| Compound | Space group | Theory | Formation energy [eV/atom] |
|---|---|---|---|
| WMoO2Cl4 | C2/m | r2SCAN+U+rVV10 | -1.49 |
| YAl₃Se₆ | No. 10 | r2SCAN+rVV10 | -1.24 |